First-principles data

## GeSiO₄ [Pc]
r2SCAN+U results
unit cell volume: 178.2 Å³
number of formula units Z: 2

## ZrMo3Se2Te6 [P3m1]
rev-vdW-DF2 results
unit cell volume (12 atoms): 301.6 Å³

## Cs2Mg2Si2O7 [P-31m]
r2SCAN meta-GGA results
unit cell volume: 168.1 Å³
number of atoms in the cell: 13

## Na2IrO3 [C2/m]
r2SCAN meta-GGA results
unit cell volume: 270.2 Å³
number of atoms in the cell: 24